DFT results

We ran r²SCAN+rVV10 on monoclinic AgCrO3F (C2/m, No. 12) and found that its formation energy is -1.6 eV/atom. We ran r²SCAN on monoclinic K2CrRh2S6 (potassium chromium rhodium sulfide) (C2/m, No. 12) and found that its volume is 22 Å³/atom. When an interstitial H atom in monoclinic ErMoO4F (P21/c, No. 14) is calculated with r²SCAN with HSE06 band edges, the zero phonon line (hole capture at charge 0) is 3.81 eV, the relaxation energy (hole capture at charge 0) is 1.18 eV, the mean phonon energy (hole capture at charge 0) is 89 meV, the lower bound on the Huang Rhys factor (hole capture at charge 0) is 13.3, the classical barrier to nonradiative capture (hole capture at charge 0) is 1.46 eV and the emission peak if radiative (hole capture at charge 0) is 2.62 eV. When the (1 0 0) tetragonal In3NSb2 surface (I-4m2, No. 119) (8.4 Å thick) is calculated with r²SCAN+D3(BJ)-ATM, the density of states within about 0.2 eV of the Fermi level is 0.152 states/eV per atom.